First-principles data

monoclinic Ba2VO(PO4)2 [C2/c, #15]
functional: r2SCAN+U and HSE06
position of the strongest infrared absorption band: 933 cm-1
IR intensity of the most intense mode: 2221 km/mol
total infrared intensity: 9891 km/mol
highest longitudinal-optic (LO) polar mode frequency: 1142 cm-1

monoclinic Ba2Sn3O8 [C2/m, #12], interstitial O
functional: hybrid DFT (HSE06)
(+/0) level relative to the valence band maximum: 1.05 eV
(+/0) level's depth below the conduction band minimum: 2.81 eV
(0/2−) level relative to the valence band maximum: 3.43 eV
(0/2−) level's depth below the conduction band minimum: 0.44 eV

monoclinic SrCa6Ag2 [C2/m, #12], (001) face, outermost layer Sr, subsurface Ca
functional: DFT (r2SCAN)
E_vac − EF: 2.59 eV

hexagonal KBeAs [P-6m2, #187]
functional: DFT (r2SCAN)
ΔHf: -0.54 eV atom⁻¹

tetragonal LaTeCl [P4/nmm, #129]
functional: r2SCAN and r2SCAN+rVV10
static relative permittivity: 16.5

monoclinic Tb2Ge2O7 [C2/m, #12]
functional: an optimally tuned hybrid
remark: 4f levels left out
theoretical bandgap energy: 7.14 eV

orthorhombic PdTe4 [Pmna, #53]
functional: r2SCAN+rVV10
transport spin polarisation Pt (negative for minority spin): 0.00 %
root mean square Fermi velocity: 5.14 10⁵ m/s
ħω_p (minimum over directions): 2.36 eV
resistivity–mean free path product: 29.8 10⁻¹⁶ Ω m²
resistivity times electron mean free path along the axis where the product is smallest: 24.3 10⁻¹⁶ Ω m²
highest ρλ among the transport axes: 49.5 10⁻¹⁶ Ω m²

rhombohedral NaAgSn2Cl6 [R3, #146]
functional: DFT (r2SCAN)
bandgap (r2SCAN, SOC not included): 3.65 eV

cubic SrCaHgPb [F-43m, #216]
functional: r2SCAN shifted to the HSE06 gap
refractive index n (λ → ∞): 8.58
ion-clamped dielectric constant: 73.6
index of refraction at 589 nm: 1.42
lowest photon energy with direct absorption coefficient α_dir ≥ 1 μm⁻¹: 0.37 eV
theoretical onset–gap separation (E_onset − E_gap): 0.04 eV
lowest photon energy with direct absorption coefficient α_dir ≥ 10 μm⁻¹: 0.48 eV

cubic La6FeSn2 [Fm-3m, #225]
functional: DFT (r2SCAN)
rigidity modulus: 22 GPa
Young modulus: 55 GPa

orthorhombic Ba2ZnZrSe5 [Cmc2_1, #36]
functional: hybrid DFT (HSE06)
theoretical min. direct gap: 1.40 eV
theoretical band-gap energy (incl. SOC): 1.20 eV
theoretical minimum vertical band gap in the presence of SOC: 1.27 eV

cristobalite-like GeSe2 [I-42d, #122], N incorporated on the Se sublattice
functional: hybrid DFT (HSE06)
remark: further charges may be stable
(+/0) level relative to the valence band maximum: 0.22 eV
(+/0) level's depth below the conduction band minimum: 2.24 eV
(0/−) level relative to the valence band maximum: 0.62 eV
(0/−) level's depth below the conduction band minimum: 1.84 eV

MgBi2HfO6 [R3], +3% shear strain between [11-20] and [0001]
functional: SevenNet-0 (machine-learned potential)
min. optical phonon freq. at Γ (imag. as negative): 69.50 cm-1

Ba3Al6Si2O16 [C2], temperature: 300
functional: hybrid DFT (HSE06)
HSE06 lattice thermal conductivity κ_lat in the c direction at room temperature from the phonon Boltzmann equation: 1.45 W m⁻¹ K⁻¹

monoclinic Ba3Al2As4 [C2/c, #15]
functional: r2SCAN+rVV10
energy offset between the first and second valence bands: 0.20 eV

PbBi2S4(100) covered by MgI2(0001)
functional: r2SCAN+rVV10 with HSE06 band edges
valence band step from PbBi2S4 to MgI2: -1.21 eV
conduction band step from PbBi2S4 to MgI2: 1.65 eV